Calculated properties

At the r2SCAN+rVV10 level, K2PbBeBr6 (space group R3) shows a calculated least direct gap of 4.26 eV and a calculated band gap with spin-orbit coupling of 3.68 eV.
At the r2SCAN meta-GGA level, a neutral missing Ag atom (V_Ag) in La2Ag2O5 (space group C2/m) (in the silver-rich limit) shows a unrelaxed formation energy of 1.80 eV and a change of net moment of 0.0 μB.
According to r2SCAN+U, kotoite-type Ni3(BO3)2 (for T = 600 K) has a median free path (heat carriers) of 19 nm, a median speed (heat carriers) of 3.9 km/s and a median lifetime (heat carriers) of 5.0 ps.
According to DFT (PBEsol), In3AlSb2As2 (space group C2) has a lowest optical phonon at the zone centre (negative if imaginary) of 45.83 cm⁻¹.